SevenNet-l3i5 (machine-learned potential) run on tetragonal RhPdAs (rhodium palladium arsenide) (P4/nmm) finished: elastic stiffness constant C11 = 164.0 GPa, elastic stiffness constant C12 = 107.3 GPa, elastic stiffness constant C13 = 136.5 GPa, elastic stiffness constant C33 = 256.8 GPa, elastic stiffness constant C44 = -54.34 GPa
PET-OMAD-S (machine-learned potential) run on tetragonal Ti2Hg intermetallic (I4/mmm) finished: elastic stiffness constant C11 = 174.3 GPa, elastic stiffness constant C12 = 47.92 GPa, elastic stiffness constant C13 = 85.99 GPa, elastic stiffness constant C33 = 137.9 GPa, elastic stiffness constant C44 = 58.24 GPa
PET-OMat-S (machine-learned potential) run on TiCu2Ir (Fm-3m) (remark: doubtful: the cell is unstable against strain in DFT) finished: elastic stiffness constant C11 = 123.9 GPa, elastic stiffness constant C12 = 203.2 GPa, elastic stiffness constant C44 = 101.5 GPa
HSEsol run on orthorhombic KCN (Pmmn) (remark: in the model cell's axes, which needn't be the real crystal's) finished: elastic stiffness constant C11 = 28.2 GPa, elastic stiffness constant C12 = 4.2 GPa, elastic stiffness constant C13 = 19.8 GPa, elastic stiffness constant C33 = 40.5 GPa, elastic stiffness constant C44 = 2.5 GPa, elastic stiffness constant C66 = 4.7 GPa
DFT (PBEsol) run on hexagonal AlAgZn intermetallic (P-6m2) (remark: doubtful: the cell is unstable against strain in DFT) finished: elastic stiffness constant C11 = 90.07 GPa, elastic stiffness constant C12 = 115.1 GPa, elastic stiffness constant C13 = 73.33 GPa, elastic stiffness constant C33 = 120.4 GPa, elastic stiffness constant C44 = -12.88 GPa